1. rhombohedral AgBiS2 (R-3m), Pb-on-Bi substitution (PbBi), growth conditions giving the lowest defect formation energy: r2SCAN with HSE06 band edges defect formation energy E^f for a mid-gap Fermi level -0.05 eV
2. GaAlTe3 (Cc), Te on Al's site, in the growth that favours it most: r2SCAN+rVV10 with HSE06 band edges (remark: further charges may be stable) defect formation energy E^f for a mid-gap Fermi level 1.35 eV
3. La4Bi2O9 (P1), Mg on La's site, site 1a at 0 0 0, in the growth that favours it most: r2SCAN with HSE06 band edges (remark: further charges may be stable) defect formation energy E^f for a mid-gap Fermi level 0.73 eV
4. α-YSF (P4/nmm), Zr-on-Y substitution (ZrY), growth conditions giving the lowest defect formation energy: r2SCAN with HSE06 band edges (remark: further charges may be stable) defect formation energy E^f for a mid-gap Fermi level -0.03 eV
5. rhombohedral K4ZnAs2 (R-3m), Zn on the As site (ZnAs), growth conditions giving the lowest defect formation energy: r2SCAN+rVV10 with HSE06 band edges defect formation energy E^f for a mid-gap Fermi level 1.46 eV
6. Cu3AsS4 (I-42m), S on As's site, in the growth that favours it most: r2SCAN with HSE06 band edges (remark: further charges may be stable) defect formation energy E^f for a mid-gap Fermi level 1.69 eV
7. reidite (ZrSiO4) (I41/a), Si vacancy, in the growth that favours it most: r2SCAN with HSE06 band edges (remark: further charges may be stable) defect formation energy E^f for a mid-gap Fermi level 3.60 eV
8. Ba2Si3O8 (P21/c), interstitial H, in the growth that favours it most: r2SCAN with HSE06 band edges defect formation energy E^f for a mid-gap Fermi level 1.01 eV